{"compound": "LaCo12B6", "space_group": "R-3m, No. 166", "experiment": "a = 9.499, c = 7.489 Å (SrNi12B6 type, 200 K)", "method": "PBEsol", "cell parameter a [angstrom]": 9.342, "lattice constant c [angstrom]": 7.352, "D_calc [g/cm³]": 8.166, "average nearest-neighbor distance [angstrom]": 2.090}
{"compound": "ferroelectric orthorhombic HfO2", "system": "pair made of a Ta atom occupying a Hf lattice site and a Sr atom occupying a Hf lattice site", "method": "PBE0", "remark": "some electrons of Sr_Hf–Ta_Hf(-5) may be the host's own; Sr_Hf–Ta_Hf(-5) may not be converged; some electrons of Sr_Hf–Ta_Hf(-6) may be the host's own; Sr_Hf–Ta_Hf(-6) may not be converged", "transition level (5-/6-) above Ev [eV]": 6.32}